First-principles data

Crystal, Symmetry, Functional, Result
trigonal SeP₂O₆F₂, "P3̄, #147", rVV10, volume of the unit cell (11 atoms) 145.8 Å³
hexagonal NiCoSi, "P6₃/mmc, #194", GGA-PBEsol, volume of the unit cell 62.67 Å³; number of atoms in the cell 6